At the PET-OMat corrected by r2SCAN, by classical dynamics level, tetragonal Cu3FeS4 (I-42m) (remark: an upper limit) shows a logarithm of the copper tracer diffusion coefficient D* (or its upper limit) in the pristine crystal at 600 K of -8.51 log₁₀ of cm²/s.